crystal	space group	case	theory	result	experiment
orthorhombic AgZnPS₄	Pna2₁, no. 33	-	r2SCAN	ΔE_hull 0.0 meV/atom; cohesion energy 3.26 eV atom⁻¹; calculated density 3.77 g/cc	density = 3.829 g/cm³ (orthorhombic, calculated from X-ray cell)
EuRhIr	Imma	-	HSE06	calculated electronic band gap 0.00 eV	-
orthorhombic Gd₇LuO₁₂ (gadolinium lutetium oxide)	I2₁2₁2₁, no. 24	for T = 300 K	r2SCAN	lattice thermal conductivity along the a axis within a single 100 nm grain 4.7 W/(m·K); grain-interior phonon thermal conductivity parallel to b at 100 nm grain size 4.8 W/(m·K); lattice thermal conductivity along the c axis within a single 100 nm grain 4.6 W/(m·K)	-
monoclinic Cu₅Ge (copper germanide)	C2/m, no. 12	-	r2SCAN	elastic tensor component C46 1.7 GPa	-
monoclinic Na₃LiMn₂O₆ (sodium lithium manganese oxide)	C2/m, no. 12	-	r²SCAN+U	E(VB) − E(VB−1) in the spin channel of the valence-band maximum 0.20 eV	-
monoclinic CsHgHF₆	Cm, no. 8	-	r2SCAN	ΔE_hull 0.0 meV/atom; cohesion energy 2.68 eV atom⁻¹; calculated density 5.05 g/cc; ΔEf with SOC -1.720 eV atom⁻¹	-
orthorhombic Nb₂O₂(SO₄)₃	Pna2₁, no. 33	-	r2SCAN	electron effective mass along the a axis 2.5 m₀; me*[010] 11 m₀	-
monoclinic MnAlPaO₅ (manganese aluminum protactinium oxide)	C2/c, no. 15	-	r²SCAN+U shifted to the HSE06 gap	static refractive index n(0) 2.17; electronic dielectric constant 4.70; refractive index n (λ = 589 nm) 2.25; double refraction at long wavelengths 0.084; optical anisotropy Δn (589 nm) 0.080; Abbe's number 18	-
tetragonal La₂Ag intermetallic	I4/mmm, no. 139	-	r2SCAN	formation energy -0.15 eV atom⁻¹	-
tetragonal ZrV₂WN₂ (zirconium vanadium tungsten nitride)	I-4m2, no. 119	-	GAM	electronic DOS in a window of about ±0.4 eV centered on the Fermi energy 0.518 states/eV per atom	-
orthorhombic Ni₅Al₂ intermetallic	Cccm, no. 66	-	r2SCAN	average volume of nickel atoms by Bader partitioning 13.7 Å^3; average volume of aluminum atoms by Bader partitioning 5.8 Å^3	-
orthorhombic Ca₂SnO₄ (calcium tin oxide)	Imma, no. 74	point defect Pm_{Ca}, crystallographic site 4e at (0, 0.25, 0.61), synthesis conditions most favoring the defect	r²SCAN with HSE06 band edges	defect formation energy at the valence band maximum (q = +1) -2.46 eV; defect formation energy at the valence band maximum (q = 0) 1.21 eV; defect formation energy at the valence band maximum (q = -1) 5.15 eV	-